Computed values

Crystal & Symmetry & Theory & Result \\
\hline
ordered ZnTe$_{0.5}$Se$_{0.5}$ & Cm, no. 8 & r2SCAN & NLO coefficient d$_{powder}$ 29.8 pm/V; d$_{max}$ for E(2ω) ∥ E(ω) 43.0 pm/V; Miller coefficient 0.125 pm/V \\
Ba$_2$Te$_2$O$_5$ & Pm, no. 6 & r2SCAN & NLO coefficient d$_{powder}$ 5.28 pm/V; d$_{max}$ for E(2ω) ∥ E(ω) 11.7 pm/V; Miller coefficient 0.213 pm/V \\
RbHTeOF4 & C2/c & r2SCAN & NLO coefficient d$_{powder}$ 0.00 pm/V; d$_{max}$ for E(2ω) ∥ E(ω) 0.00 pm/V \\
ekanite (ThCa$_2$Si$_8$O$_{20}$) & - & r2SCAN & NLO coefficient d$_{powder}$ 0.00 pm/V; d$_{max}$ for E(2ω) ∥ E(ω) 0.00 pm/V \\
stillwellite-type BaBPO$_5$ & - & r2SCAN & NLO coefficient d$_{powder}$ 0.01 pm/V; d$_{max}$ for E(2ω) ∥ E(ω) 0.01 pm/V; Miller coefficient 0.001 pm/V \\
NbSeO5 & P1 & r2SCAN & NLO coefficient d$_{powder}$ 7.32 pm/V; d$_{max}$ for E(2ω) ∥ E(ω) 15.6 pm/V; Miller coefficient 0.228 pm/V \\
beta-HgCu$_2$I$_4$ & - & r2SCAN & NLO coefficient d$_{powder}$ 66.9 pm/V; d$_{max}$ for E(2ω) ∥ E(ω) 91.5 pm/V; Miller coefficient 0.408 pm/V \\
VHgAgO$_4$ & C2, no. 5 & r2SCAN & NLO coefficient d$_{powder}$ 6.80 pm/V; d$_{max}$ for E(2ω) ∥ E(ω) 10.6 pm/V; Miller coefficient 0.103 pm/V \\
V$_2$Mg$_2$SrO$_8$ & I4$_1$cd, no. 110 & r2SCAN & NLO coefficient d$_{powder}$ 0.30 pm/V; d$_{max}$ for E(2ω) ∥ E(ω) 0.46 pm/V; Miller coefficient 0.018 pm/V \\
rhombohedral CsGeCl$_3$ & - & r2SCAN & NLO coefficient d$_{powder}$ 7.54 pm/V; d$_{max}$ for E(2ω) ∥ E(ω) 12.6 pm/V; Miller coefficient 0.303 pm/V \\
In3GaP4 & P-43m & r2SCAN & NLO coefficient d$_{powder}$ 56.5 pm/V; d$_{max}$ for E(2ω) ∥ E(ω) 77.2 pm/V; index of refraction 3.118; Miller coefficient 0.085 pm/V \\
La$_2$GeMoO$_8$ & I$\bar{4}$, no. 82 & r2SCAN & NLO coefficient d$_{powder}$ 3.16 pm/V; d$_{max}$ for E(2ω) ∥ E(ω) 4.31 pm/V; Miller coefficient 0.089 pm/V \\
RbZn$_2$BO$_3$Cl$_2$ & R32, no. 155 & r2SCAN & NLO coefficient d$_{powder}$ 0.42 pm/V; d$_{max}$ for E(2ω) ∥ E(ω) 0.61 pm/V; Miller coefficient 0.155 pm/V \\
BaSrTeS & R3m & r2SCAN & NLO coefficient d$_{powder}$ 1.94 pm/V; d$_{max}$ for E(2ω) ∥ E(ω) 2.69 pm/V; Miller coefficient 0.030 pm/V \\
tetragonal Na3PS4 & P-421c & r2SCAN & NLO coefficient d$_{powder}$ 7.74 pm/V; d$_{max}$ for E(2ω) ∥ E(ω) 10.6 pm/V; Miller coefficient 0.331 pm/V \\
TiPb$_3$O$_5$ & P2$_1$, no. 4 & r2SCAN & NLO coefficient d$_{powder}$ 3.99 pm/V; d$_{max}$ for E(2ω) ∥ E(ω) 6.94 pm/V; Miller coefficient 0.061 pm/V \\
Ti$_3$O$_3$N$_2$ & Cm, no. 8 & r2SCAN & NLO coefficient d$_{powder}$ 16.1 pm/V; d$_{max}$ for E(2ω) ∥ E(ω) 26.5 pm/V; Miller coefficient 0.049 pm/V \\
BaGe$_4$O$_9$ & P321, no. 150 & r2SCAN & NLO coefficient d$_{powder}$ 0.20 pm/V; d$_{max}$ for E(2ω) ∥ E(ω) 0.29 pm/V; Miller coefficient 0.018 pm/V \\
C$_2$H$_9$Ag$_2$N$_2$S$_3$Sb & Pc, no. 7 & r2SCAN & NLO coefficient d$_{powder}$ 4.77 pm/V; d$_{max}$ for E(2ω) ∥ E(ω) 10.4 pm/V; Miller coefficient 0.088 pm/V \\
Y$_6$Sr$_2$BaO$_{12}$ & P$\bar{6}$, no. 174 & r2SCAN & NLO coefficient d$_{powder}$ 0.17 pm/V; d$_{max}$ for E(2ω) ∥ E(ω) 0.25 pm/V; Miller coefficient 0.007 pm/V \\
TbTlP$_2$Se$_6$ & P2$_1$, no. 4 & r2SCAN & NLO coefficient d$_{powder}$ 20.5 pm/V; d$_{max}$ for E(2ω) ∥ E(ω) 39.5 pm/V; Miller coefficient 0.074 pm/V \\
ZnMg$_2$S$_3$ & Cc, no. 9 & r2SCAN & NLO coefficient d$_{powder}$ 2.75 pm/V; d$_{max}$ for E(2ω) ∥ E(ω) 4.07 pm/V; Miller coefficient 0.081 pm/V \\
GeNb$_2$O$_6$ & R3, no. 146 & r2SCAN & NLO coefficient d$_{powder}$ 3.89 pm/V; d$_{max}$ for E(2ω) ∥ E(ω) 5.91 pm/V; Miller coefficient 0.052 pm/V \\